formula; space group; case; method; remark; result
ZnSe; P3m1; +1% biaxial strain in the (0001) plane; vdW-DF-cx; -; "energy relative to the unstrained structure 1.712 meV/atom; avg. in-plane stress (+ = tension) 1.001 GPa"
CaZnP; C2/m, #12; ε_[010] = +3%, uniaxial; r2SCAN+rVV10; -; "energy relative to the unstrained structure 4.339 meV/atom; uniaxial normal stress (compression negative) 2.138 GPa"
Eu3SnZnTe5; R3m; +3% biaxial strain in the (0001) plane; MACE-MPA-0 (machine-learned potential); -; "energy relative to the unstrained structure 9.927 meV/atom; avg. in-plane stress (+ = tension) 1.589 GPa"
ordered Sn0.25Ge0.75Se0.5Te0.5; R3m, #160; ε_[1-100] = -2.25%, uniaxial; r2SCAN+rVV10; -; "energy relative to the unstrained structure 2.801 meV/atom; uniaxial normal stress (compression negative) -1.475 GPa"
TiRhAs; F-43m, #216; uniaxial strain ∥ [111]: +2%, transverse dimensions constant; SCAN+rVV10; -; "energy relative to the unstrained structure 5.004 meV/atom; uniaxial normal stress (compression negative) 5.347 GPa"
ZrRuCo4; F-43m, #216; under biaxial strain of +2% in the (001) plane; DFT (PBEsol); doubtful; energy relative to the unstrained structure 9.702 meV/atom
Pt3Au6ZnHg2; Cmm2, #35; under biaxial strain of -1% in the (100) plane; DFT (PBEsol); doubtful; energy relative to the unstrained structure 1.387 meV/atom
Zr3Ti3C2N4; Pmm2; +2.4% uniaxial strain along [010], other dimensions held; PET-OMAD-S (machine-learned potential); -; "energy relative to the unstrained structure 9.011 meV/atom; uniaxial normal stress (compression negative) 10.57 GPa"
hexagonal diamond Si; P63/mmc; +3% shear strain between [1-100] and [0001]; SCC-DFTB (tight binding); -; "energy relative to the unstrained structure 3.053 meV/atom; shearing stress (τ) 1.600 GPa"
ordered In0.5Ga0.25Al0.25P; Pm, #6; ε_[010] = -3%, uniaxial; DFT (PBEsol); -; "energy relative to the unstrained structure 6.944 meV/atom; uniaxial normal stress (compression negative) -3.291 GPa"
MgIn2SeS3; P1, #1; ε_[100] = +1.2%, uniaxial; DFT (r2SCAN); -; "energy relative to the unstrained structure 0.266 meV/atom; uniaxial normal stress (compression negative) 0.274 GPa"
SrAl2C2; P-3m1, #164; under biaxial strain of +0.5% in the (0001) plane; PET-OMat-S (machine-learned potential); -; "energy relative to the unstrained structure 0.623 meV/atom; avg. in-plane stress (+ = tension) 1.365 GPa"